Calculated properties

According to r2SCAN+U with the gap of HSE06, with independent particles, Ni3PdPt2O9 [P-3, no. 147] has an extinction coefficient k of the film at 248 nm of 1.44 and a thin-film refractive index (n) at λ = 248 nm of 2.83.